AgPdBr3 (space group P-1)
functional: r2SCAN+rVV10
hole mass 15° off [101]: 1.4 mₑ
hole mass 25° off [10−1]: 4.3 mₑ
mh* (12° from b*): 4.5 mₑ

CaCd3(CO3)4 (space group #155)
functional: DFT-r2SCAN
effective hole mass parallel to the ab plane: 2.4 mₑ
m*h,∥c: 5.3 mₑ